Compound  Symmetry  Method  Remark  Result
Ba2CuZn  P63/mmc  r²SCAN+rVV10  -  cell volume V 290.1 Å³; number of formula units Z 2
SnGe3Si8  Cm  r2SCAN  -  conventional cell volume 522.9 Å³; number of atoms in the cell 24
Mg2Y3In  P-3m1  HSE06  -  volume of the conventional unit cell 162.0 Å³; number of atoms in the cell 6; volume per atom 27.00 Å³
beta-WP2  -  r2SCAN  -  volume of the conventional unit cell (12 atoms) 177.4 Å³
La2YCu3O6  C2/m  PBEsol  -  unit cell volume 403.1 Å³; number of atoms in the cell 24
Hf4Cr3Al5  P-6m2  r2SCAN  -  volume of the conventional unit cell 199.9 Å³; number of formula units Z 1
Na2CO3  C2/m  PBE+D3  -  cell volume V (24 atoms) 277.2 Å³
Gd5Si3  P63/mcm  PBE  -  conventional cell volume 409.1 Å³; number of formula units Z 2
A15 Nb3Al  Pm-3n  PET-OMat-S (machine-learned potential)  -  volume of the unit cell (Z = 2) 141.7 Å³; volume per atom 17.71 Å³
Ga2(CN2)3  R-3c  r²SCAN+rVV10  -  unit cell volume (hexagonal axes, Z = 6) 741.8 Å³
Hf4BP3  Pm-3m  MS1  -  conventional cell volume 134.5 Å³; number of formula units Z 1; volume per atom 16.81 Å³
YHg  Pm-3m  PBEsol  -  unit cell volume 49.29 Å³; number of atoms in the cell 2; volume per atom 24.65 Å³
Sr2AuPaS5  Cmc21  r²SCAN+rVV10  -  volume of the conventional unit cell (Z = 4) 864.4 Å³
SiGe3O8  C2/m  PET-OMat-S (machine-learned potential)  -  conventional cell volume 223.4 Å³; number of formula units Z 2; volume per atom 9.306 Å³
Ti8Pt  I4/mmm  SevenNet-0 (machine-learned potential)  doubtful: it relaxed to a cell whose proportions differ from the given one's by over 8%  unit cell volume (18 atoms) 299.3 Å³; volume per atom 16.63 Å³
W5Ru3  P4/mmm  r2SCAN  -  cell volume V 122.1 Å³; number of formula units Z 1; volume per atom 15.27 Å³
ZrZn2Ge  P4/mmm  LDA  -  unit cell volume 62.00 Å³; number of formula units Z 1
Ag4In  I4/m  HSE06  -  volume of the unit cell (Z = 2) 185.2 Å³
WSe2  P63/mmc  HSE06+D3  -  unit-cell volume (Z = 2) 113.6 Å³
Mn2SiO4  Pnma  optB88-vdW  -  cell volume 325.1 Å³; number of atoms in the cell 28
LiCrF6  P-1  r²SCAN+U+rVV10  -  unit cell volume 519.6 Å³; number of formula units Z 5
Zr2O  P-31m  r2SCAN  -  conventional cell volume 143.0 Å³; number of atoms in the cell 9
AlB2-type VB2  P6/mmm  r²SCAN0  -  cell volume V (3 atoms) 22.65 Å³; volume per atom 7.550 Å³
Co2Sb2O5  Pmn21  r²SCAN+U+rVV10  -  conventional cell volume (18 atoms) 248.8 Å³
KAlSeTe  I212121  PBEsol  -  unit cell volume 509.5 Å³; number of atoms in the cell 16; volume per atom 31.84 Å³
4H-Ge  -  PBEsol  -  conventional cell volume (8 atoms) 182.5 Å³
calcite-type ZnCO3  -  BLYP  -  cell volume (hexagonal axes) 302.7 Å³; number of atoms in the cell 30
In2PAs  P3m1  PET-OMAD-S+D3(BJ) (machine-learned potential)  -  unit cell volume 104.0 Å³; number of formula units Z 1
Mn2Cr3O12  P21/c  r2SCAN  -  conventional cell volume 932.3 Å³; number of formula units Z 4
Co2Ni3Cu  Cm  PBE  -  unit cell volume (12 atoms) 132.9 Å³
KTe2  C2/c  r²SCAN+rVV10  -  unit cell volume 913.0 Å³; number of formula units Z 8
BaAl2O4  Ama2  rigid-ion Morse (force field)  -  volume of the unit cell (28 atoms) 406.1 Å³